First-principles data

V2O5 (I4/mmm); DFT (r2SCAN); conventional cell volume (14 atoms): 213.4 Å³; volume per atom: 15.24 Å³
Pb3GeSi4C4Sn4 (C2); DFT (r2SCAN); volume of the unit cell (32 atoms): 647.9 Å³; volume per atom: 20.25 Å³